Computed values

r2SCAN with the gap of HSE06, with independent particles predicts that bixbyite In$_2$O$_3$ has an extinction coefficient κ of the film at a wavelength of 248 nm of 0.38 and an optical constant n of the film at a wavelength of 248 nm of 2.16. r2SCAN+U with the gap of HSE06, with independent particles gives Ni2PdPtO6 in R3 an extinction coefficient κ of the film at a wavelength of 248 nm of 1.46 and an optical constant n of the film at a wavelength of 248 nm of 2.71. r2SCAN+U with the gap of HSE06, with independent particles predicts that Fe$_2$BaO$_4$ in #36 has an extinction coefficient κ of the film at a wavelength of 248 nm of 0.66 and an optical constant n of the film at a wavelength of 248 nm of 2.88. r2SCAN, with independent particles predicts that ullmannite-type PdSbS in P213 has an extinction coefficient κ of the film at a wavelength of 248 nm of 1.96 and an optical constant n of the film at a wavelength of 248 nm of 1.73. r2SCAN with the gap of HSE06, with independent particles gives Mg$_4$CuAg$_2$Li$_5$Ge$_4$Te$_{16}$ in #3 an extinction coefficient κ of the film at a wavelength of 248 nm of 1.55 and an optical constant n of the film at a wavelength of 248 nm of 2.82.